When CaLu3CO3 (I4_132) is calculated with r²SCAN, the unit cell volume (64 atoms) is 868.5 Å³.

We ran r²SCAN on CdAlSiAs3 (Cc) and found that its unit cell volume is 565.9 Å³ and its number of formula units Z is 4.

When Pd2CuSn (P2_1/m) is calculated with PBE, the unit cell volume (8 atoms) is 127.9 Å³.

We ran PET-OMAD-S (machine-learned potential) on InAl2P2Sb (P3m1) and found that its unit cell volume (6 atoms) is 146.2 Å³.

When ZrMo2N (P4/nmm) is calculated with vdW-DF2, the unit cell volume (Z = 2) is 120.4 Å³.

When Tm3O3(BO3) (P2_1/m) is calculated with PBE, the unit cell volume is 246.8 Å³ and the number of atoms in the cell is 20.

When rock-salt rubidium fluoride is calculated with optB86b-vdW, the unit cell volume is 179.0 Å³ and the number of formula units Z is 4.

When Heusler Co2FeSi is calculated with PBE, the unit cell volume is 177.9 Å³ and the number of formula units Z is 4.

We ran PET-OMat-S (machine-learned potential) on Ag2GeSiTe4 (Fmm2) and found that its unit cell volume is 1021 Å³ and its number of formula units Z is 4.

When TlLuCoTeO7 (Imma) is calculated with r2SCAN+U, the unit cell volume is 539.9 Å³ and the number of atoms in the cell is 44.

When GaAlAs2 (R3m) is calculated with SevenNet-l3i5 (machine-learned potential), the unit cell volume (hexagonal axes) is 569.8 Å³, the number of formula units Z is 6 and the volume per atom is 23.74 Å³.

When Ca3Ag2Ga (P4/mmm) is calculated with r²SCAN, the unit cell volume (Z = 1) is 148.6 Å³ and the volume per atom is 24.77 Å³.

When TaNb2MoS8 (P-6m2) is calculated with GFN1-xTB (tight binding) (remark: doubtful: it relaxed to a cell whose proportions differ from the given one's by over 8%), the unit cell volume (12 atoms) is 201.7 Å³.

When Ag2YBiTe4 (P2/m) is calculated with PBEsol, the unit cell volume (Z = 1) is 223.7 Å³.

When CsCl-type rubidium iodide is calculated with r²SCAN, the unit cell volume (Z = 1) is 87.11 Å³.

We ran rVV10 on HfTeHBr (Cm) and found that its unit cell volume (8 atoms) is 170.7 Å³.